Simulation summary

compound & symmetry & system & theory & result \\
\hline
TlY2Te6 & I4/mmm & wavelength: 633, thickness: 10 & r2SCAN, for the best-conducting or the mean polarisation & lowest plasmon energy for the most conductive or the average polarisation 15.61 eV \\
CaYbAs & I4/mmm & - & r2SCAN meta-GGA & computed VBM–CBM gap 0.00 eV \\